DFT results

1. OSc₂Se [No. 166]: DFT (r2SCAN) volume per atom 15.3 Å^3/atom